Calculated properties

- Fm-3m Cu(100) on R-3c InBO3(10-14): r2SCAN+rVV10 (remark: this method failed a lab check: work of separation) interface separation energy 1.15 J m-2
- rhombohedral HgIrF6 (space group R-3): r2SCAN+rVV10 enthalpy of formation -1.7 eV/atom